DFT results

Compound	Symmetry	Method	Remark	Result
Zn2SrGe2	I4/mmm	r2SCAN	-	unit cell volume 204.7 Å³; number of atoms in the cell 10
ScO	P63/mmc	r2SCAN	-	unit cell volume (Z = 2) 44.20 Å³; volume per atom 11.05 Å³
MoSrO3	C2/m	HSE06	doubtful	unit cell volume (20 atoms) 246.7 Å³
InAg5Mg4	P4/mmm	r2SCAN	-	cell volume V 184.2 Å³; number of atoms in the cell 10; volume per atom 18.42 Å³
MnAg2Sn	Fm-3m	PBEsol	-	conventional cell volume (Z = 4) 282.8 Å³; volume per atom 17.67 Å³
Ni2Mo2Fe	C2/m	PET-OMat-S (machine-learned potential)	not the ground state	volume of the conventional unit cell (Z = 2) 127.6 Å³
hcp Fe	-	revTPSS	-	unit cell volume 19.66 Å³; number of atoms in the cell 2
SrMgPdGe2	F222	HISS	-	cell volume (Z = 4) 414.5 Å³
NbZnN	Cm	r2SCAN	-	volume of the conventional unit cell (Z = 16) 589.0 Å³; volume per atom 12.27 Å³
TaYN2O	Ima2	MACE-MPA-0 (machine-learned potential)	-	cell volume (20 atoms) 254.6 Å³
BiAc2Tl3S6	C2/m	r2SCAN+rVV10	-	unit cell volume 706.1 Å³; number of atoms in the cell 24
TiHfSrBaO6	F-43m	PBE	-	cell volume V 545.4 Å³; number of formula units Z 4
Mn3Ga4	Immm	PET-OMat-S (machine-learned potential)	-	unit cell volume 203.9 Å³; number of atoms in the cell 14
Au2CuLa	Cmcm	PET-MAD-S 1.6 (machine-learned potential)	-	unit cell volume (Z = 4) 341.8 Å³
Y2CO	R-3m	r2SCAN	-	unit cell volume (hexagonal axes) 183.9 Å³; number of formula units Z 3; volume per atom 15.33 Å³
Ru2Mn2ScLuSi4	C222	r2SCAN	-	volume of the conventional unit cell 311.1 Å³; number of atoms in the cell 20
LaLiSe2	R-3m	PBEsol+D3	-	unit cell volume (hexagonal axes) 293.2 Å³; number of atoms in the cell 12; volume per atom 24.44 Å³
InBN2	P-3m1	r2SCAN+rVV10	-	unit cell volume 109.6 Å³; number of formula units Z 2
MgUHf22O24N16	Pm	r2SCANh	-	cell volume V 889.0 Å³; number of formula units Z 1; volume per atom 13.89 Å³
SeI3Cl	I-43m	r2SCAN+D4	-	cell volume (40 atoms) 1448 Å³
PtPd2V2	Cmmm	r2SCAN	-	unit-cell volume (10 atoms) 147.0 Å³
Sb2S3	R-3c	PET-OMAD-S (machine-learned potential)	doubtful: it relaxed to a cell whose proportions differ from the given one's by over 8%	unit cell volume (hexagonal axes) 763.0 Å³; number of atoms in the cell 30; volume per atom 25.43 Å³
In2AgAu6Pd	P3m1	PBE	-	unit cell volume 206.8 Å³; number of atoms in the cell 10
ZnIrCa	Imma	PBEsol	-	volume of the conventional unit cell 209.8 Å³; number of formula units Z 4